Formula, Symmetry, Method, Result
B3AlN2As2, Pm, PET-MAD-S 1.6 (machine-learned potential), unit-cell volume 87.87 Å³; number of formula units Z 1
L21 AlNi2Mn, -, r²SCAN+rVV10, unit-cell volume 190.1 Å³; number of formula units Z 4
MgBa2, P4/mmm, r²SCAN, unit-cell volume 303.6 Å³; number of formula units Z 2
TiEr2S5, C2/c, r²SCAN+rVV10, unit-cell volume (32 atoms) 632.3 Å³
CeNaSe2, R-3m, GGA-PBE, unit-cell volume (hexagonal axes) 338.9 Å³; number of formula units Z 3
HgMg5STe5, Cm, GGA-PBEsol, unit-cell volume 755.6 Å³; number of formula units Z 2; volume per atom 31.48 Å³
MgGeO3, R-3c, GGA-PBEsol, unit-cell volume (hexagonal axes) 325.0 Å³; number of atoms in the cell 30
Cu11Sr, I4_1/amd, r²SCAN, unit-cell volume (48 atoms) 655.7 Å³